DFT results

## La4FeRu3As4O4 (P-4m2)
DFT-r2SCAN results
La 5d orbital occupancy per atom: 1.4
EF-referenced center of mass of the occupied La 5d partial DOS: -4.23 eV
La 4f orbital occupancy per atom: 0.2
EF-referenced center of mass of the occupied La 4f partial DOS: -3.38 eV
Fe 3d orbital occupancy per atom: 6.7
EF-referenced center of mass of the occupied Fe 3d partial DOS: -2.76 eV